[r2SCAN+rVV10] amorphous Hf0.36Si0.26Nb0.23Y0.15O2.04 (remark: a learned potential made the glass; this method failed its lab check; its conductivities tend to be low): Allen-Feldman thermal conductivity at 300 K = 0.721 W m⁻¹ K⁻¹, thermal diffusivity D at T = 300 K = 0.317 mm²/s
[r2SCAN+rVV10] amorphous Ga0.3As0.21Se0.49 (remark: a learned potential made the glass; this method failed its lab check; its conductivities tend to be low): Allen-Feldman thermal conductivity at 300 K = 0.212 W m⁻¹ K⁻¹, thermal diffusivity D at T = 300 K = 0.143 mm²/s